## orthorhombic CdHfO4Zn (space group Amm2)
MACE-MPA-0 (machine-learned potential) results
volume of the conventional unit cell: 186.1 Å³
number of atoms in the cell: 14

## trigonal Ag2BaSeTe (space group P3m1)
PET-OMAD-S (machine-learned potential) results
unit-cell volume: 138.5 Å³
number of formula units Z: 1

## Rb3HfSbO6 (space group R-3c)
DFT (r2SCAN) results
volume of the unit cell (hexagonal axes, 66 atoms): 1176 Å³
volume per atom: 17.82 Å³

## orthorhombic GeSi3W2 (space group Amm2)
r2SCAN+rVV10 results
unit cell volume: 164.9 Å³
number of formula units Z: 2

## HfPtZn2 (space group F-43m)
TM results
volume of the conventional unit cell (Z = 4): 248.6 Å³

## orthorhombic B9F8Y8 (space group Amm2)
r2SCAN+rVV10 results
unit cell volume: 663.0 Å³
number of atoms in the cell: 50

## trigonal Hf2S2Se4Zr (space group P3m1)
optB86b-vdW results
unit cell volume: 216.1 Å³
number of atoms in the cell: 9

## Cd2HgS2Te (space group P3m1)
PET-OMat-S (machine-learned potential) results
volume of the conventional unit cell (6 atoms): 177.8 Å³

## trigonal CN3TaW3 (space group P3m1)
DFT (r2SCAN) results
cell volume V: 82.86 Å³
number of formula units Z: 1

## tetragonal As7CsIn8Te2 (space group P-4m2)
DFT (r2SCAN) results
cell volume V (18 atoms): 558.9 Å³

## cubic P4Sn3 (space group P-43m)
r2SCAN+rVV10 results
conventional cell volume: 173.9 Å³
number of atoms in the cell: 7

## tetragonal La2O5Se2Ti2 (space group I4/mmm)
DFT (PBEsol) results
unit cell volume: 364.8 Å³
number of formula units Z: 2

## C (space group R-3m)
vdW-DF-C09 results
volume of the conventional unit cell (hexagonal axes, 12 atoms): 104.2 Å³

## monoclinic Mg4SSeTe2 (space group Cm)
HSEsol results
cell volume V: 452.3 Å³
number of atoms in the cell: 16

## orthorhombic Mn2O8WZr (space group Cmmm)
r2SCAN+U results
unit-cell volume: 277.2 Å³
number of atoms in the cell: 24

## cubic ErH6MgRu (space group F-43m)
DFT (r2SCAN) results
cell volume V (Z = 4): 315.7 Å³